Formula, Space group, Functional, Lowest optical phonon at the zone centre (negative if imaginary) [cm⁻¹]
AlCuTi₂, P4/mmm, PET-OMat-S (machine-learned potential), 159.3